With r²SCAN+U+rVV10, we obtain for Tl6CoCl8 [R-3m] an electron density of states mass of 12 m_e, an effective density of conduction states at 300 K of 1e+21 per cm³, a distance to the next conduction band of its spin of 0.02 eV, a distance to the conduction bottom of the other spin of 0.11 eV, a hole mass of 0.75 m_e and a hole density of states mass of 0.73 m_e.
With r²SCAN+U, we obtain for Sr3LaFe2Ta2O12 [P1] an electron density of states mass of 5.2 m_e, an effective density of conduction states at 300 K of 3e+20 per cm³, a distance to the next conduction band of its spin of 0.05 eV, a hole mass of 18 m_e, a hole density of states mass of 12 m_e and an effective density of valence states at 300 K of 1e+21 per cm³.
With r2SCAN, we obtain for Bi6Ti3TeO18 [P1] an electron density of states mass of 1.8 m_e, an effective density of conduction states at 300 K of 5.8e+19 per cm³, a distance to the next conduction band of 0.79 eV, a hole mass of 6.3 m_e, a hole density of states mass of 12 m_e and an effective density of valence states at 300 K of 9.9e+20 per cm³.
Calculations on Tl2PbThSe4 [P2/m] with r²SCAN+rVV10 yield an electron density of states mass of 0.43 m_e, an effective density of conduction states at 300 K of 7e+18 per cm³, a distance to the next conduction band of 0.07 eV, a hole mass of 0.33 m_e, a hole density of states mass of 0.47 m_e and an effective density of valence states at 300 K of 8.1e+18 per cm³.